| Crystal | Space group | Theory | Remark | Result |
|---|---|---|---|---|
| K2CuAs | Cmcm | r2SCAN+rVV10 | - | vibrational entropy at 50 K 26.4 J/(mol K); vibrational entropy at 100 K 70.0 J/(mol K); vibrational entropy at 200 K 129.6 J/(mol K); vibrational entropy at 298 K 167.6 J/(mol K); vibrational entropy at 600 K 236.0 J/(mol K); vibrational entropy at 1000 K 286.8 J/(mol K) |
| Sc3Mg2Ag intermetallic | P4/mmm, #123 | r²SCAN | - | formation energy relative to the convex hull 6 meV atom⁻¹; E_coh per atom 3.18 eV per atom; density of states at the Fermi level 0.73 per eV per atom; Sommerfeld constant without mass enhancement 10.26 mJ/(mol K²); density 3.65 g cm⁻³ |
| melt-quenched amorphous Ge10Sb55Se9Te26 | - | r2SCAN+rVV10 | a learned potential made the glass | vibrational entropy at 300 K 5.72 k_B per atom; E_ZPE 19.2 meV atom⁻¹ |
| palladium platinum silicide (Pd6PtSi) | R-3, #148 | r²SCAN | - | formation energy relative to the convex hull 81 meV atom⁻¹; E_coh per atom 4.61 eV per atom; density of states at the Fermi level 0.53 per eV per atom; Sommerfeld constant without mass enhancement 9.92 mJ/(mol K²); density 11.76 g cm⁻³; SOC-corrected formation energy -0.238 eV per atom |